Computed values

- Sn2Nb2O7 [C2/m], (010) surface plane, terminated by Sn over 2 O, from the bulk band edges: DFT-HSE06 surface ionization potential (IP) 5.57 eV
- ZrSi2O6 [C2/c], (110) surface plane, terminated by O over ZrO, from the bulk band edges: DFT-HSE06 surface ionization potential (IP) 8.21 eV
- AgCd2GaTe4 [I-42m], (110) surface plane, terminated by Te over 2 Cd, from the bulk band edges: DFT-HSE06 surface ionization potential (IP) 5.62 eV
- CsP7 [Pbcm], (100) surface, ending in P over 2 P, from the bulk band edges: DFT-HSE06 surface ionization potential (IP) 4.98 eV
- CuSnIrS4 [Imma], (101) surface, ending in Sn over Cu, from the bulk band edges: DFT-r2SCAN surface ionization potential (IP) 4.29 eV
- MgHgSeS [R3m], (11-20) surface plane, terminated by MgHgSeS over MgHgSeS, from the bulk band edges: DFT-HSE06 surface ionization potential (IP) 5.73 eV
- Ba4TiRu3O12 [R-3m], (10-11) surface plane, terminated by Ba over O, from the bulk band edges: DFT-r2SCAN surface ionization potential (IP) 3.22 eV
- Mg5Te4Se [P3m1], (10-10) surface, ending in Mg5Te5 over Mg5Te3Se2, from the bulk band edges: r2SCAN+rVV10 surface ionization potential (IP) 6.20 eV